Simulation summary

| Formula | Space group | Method | Remark | Net moment [μB per formula unit] |
|---|---|---|---|---|
| CsVAt<sub>3</sub> | P6<sub>3</sub>/mmc | r2SCAN+rVV10 | - | 0.00 |
| MnFeCo3Ni3 | P-4m2 | r2SCAN+rVV10 | another spin order may be lower | 14.02 |
| CsWO3 | Pm-3m | r²SCAN | the magnetic order is undecided | 0.11 |
| Mn<sub>2</sub>OSe | R-3m | GGA-PBEsol | another spin order may be lower | 8.06 |
| lithium nickel oxide (LiNiO<sub>2</sub>) | C2/c | r²SCAN | - | 0.00 |
| Y<sub>3</sub>Zn<sub>2</sub>Al<sub>2</sub>Ge<sub>4</sub>As | P2/m | r²SCAN | - | 0.00 |
| L10 FeNi | - | r²SCAN | - | 3.5 |
| Ti16Ge7OsO48 | P222 | HSE | - | 0.00 |
| K<sub>2</sub>CuO<sub>2</sub> | Immm | r2SCAN+rVV10 | - | 0.00 |
| GaSBr | P3m1 | r2SCAN+rVV10 | - | 0.00 |
| GdPd2P2 | I4/mmm | GGA-PBEsol | other calculations of this phase find no net moment | 6.91 |
| Np<sub>2</sub>S<sub>5</sub> | P4<sub>2</sub>/nmc | HISS | doubtful: the k-mesh, or the interpolation on it, may be too coarse; another spin order may be lower | 5.33 |
| inverse Heusler Fe<sub>2</sub>CoSi | - | r2SCAN+rVV10 | - | 5.22 |
| CoZn | Pmmn | HSE | doubtful: it relaxed to a cell whose proportions differ from the given one's by over 8%; another spin order may be lower | 1.69 |
| Tl2MoBr4Cl2 | C2/m | r2SCAN+U+rVV10 | - | 0.00 |
| Ba<sub>2</sub>NbO<sub>4</sub> | I4/mmm | GGA-PBEsol | - | 0.00 |